First-principles data

| crystal | symmetry | functional | remark | result |
|---|---|---|---|---|
| monoclinic NaNi3O6 | No. 12 | r2SCAN+U+rVV10 | the magnetic order is undecided | total magnetic moment 1.0 μB per formula unit |
| rhombohedral Ra2PaSbO6 | No. 148 | DFT-r2SCAN | - | magnetic moment per formula unit 0.00 μB |
| cubic Li6Pd2H7 | No. 225 | DFT-PBEsol | - | net magnetic moment 0.00 μB/formula unit |
| monoclinic Tl2Pb2Se3 | No. 12 | r2SCAN+rVV10 | - | total spin moment per formula unit 0.00 μB |
| cubic SrCa26O27 | No. 225 | r2SCAN0 | - | magnetic moment 0.00 μB per formula unit |
| rhombohedral Y2Se | No. 166 | DFT-r2SCAN | - | net moment 0.00 μB/formula unit |
| Ca2OTe | Cmcm | DFT-r2SCAN | - | net magnetic moment 0.00 μB per formula unit |
| RhPtZn2 | Fm-3m | DFT-PBE | - | total spin moment 0.00 μB/formula unit |
| hexagonal CrS | No. 194 | PBEsol+SOC | - | total spin moment 0.00 μB/formula unit |
| BaAl2Te4 | P4/nbm | r2SCAN+rVV10 | - | net moment 0.00 μB/formula unit |
| tetragonal RuTaO4 | No. 109 | DFT-r2SCAN | the magnetic order is undecided | net moment 1.00 μB per formula unit |
| tetragonal LiBiS2 | No. 141 | DFT-HSE06 | - | magnetic moment per formula unit 0.00 μB |
| Li3Mn2TaS6 | C2/m | DFT-r2SCAN | - | total spin moment 0.00 μB/formula unit |
| orthorhombic BaFeNiP2 | No. 22 | optB88-vdW | - | net magnetic moment per formula unit 0.00 μB |
| rhombohedral Ba2Mg17 | No. 166 | DFT-r2SCAN | - | magnetic moment 0.00 μB per formula unit |
| InAl2Sb3 | Cc | r2SCAN+rVV10 | - | net moment 0.00 μB per formula unit |
| tetragonal Fe2ZnSi | No. 123 | WC | another spin order may be lower | total magnetic moment 1.35 μB per formula unit |
| half-Heusler MnIrSn | - | DFT-HSE06 | in its own antiferromagnetic order | net magnetic moment per formula unit 0.00 μB |
| rhombohedral LiZnSnSbO6 | No. 146 | r2SCAN+rVV10 | - | total magnetic moment per formula unit 0.00 μB |
| orthorhombic RuAgCo | No. 25 | DFT (LDA) | another spin order may be lower | total magnetic moment per formula unit 1.80 μB |
| monoclinic SrMgCdP2 | No. 8 | DFT-PBEsol | - | magnetic moment 0.00 μB/formula unit |
| tetragonal CaTi3N4 | No. 139 | DFT-r2SCAN | - | total spin moment per formula unit 0.00 μB |
| scheelite-type SrMoO4 | - | DFT-r2SCAN | - | magnetic moment 0.00 μB per formula unit |
| tetragonal Gd2Sb | No. 139 | DFT-PBE | - | total spin moment per formula unit 15.2 μB |
| rhombohedral MgMnSe2 | No. 160 | r2SCAN+rVV10 | - | net moment per formula unit 0.00 μB |
| monoclinic Mg3TeSeS | No. 4 | r2SCAN+rVV10 | - | net moment 0.00 μB per formula unit |
| Rb15Ag8Tb8CuCl48 | Fmm2 | DFT-PBEsol | 4f moments left out | magnetic moment per formula unit 0.00 μB |
| rhombohedral CoFe2ScIn2AlO10 | No. 160 | r2SCAN+U | - | total spin moment 0.00 μB/formula unit |
| Fe2P-type Pd2Ge | - | r2SCAN-L | - | total spin moment 0.00 μB/formula unit |
| monoclinic Li2SnSe3 | No. 9 | DFT-r2SCAN | - | net magnetic moment 0.00 μB per formula unit |
| Rb3Sr2UTe6 | C2/m | r2SCAN+rVV10 | - | total spin moment per formula unit 0.00 μB |
| LuNi4P2 | P42/mnm | DFT-r2SCAN | - | magnetic moment 0.00 μB/formula unit |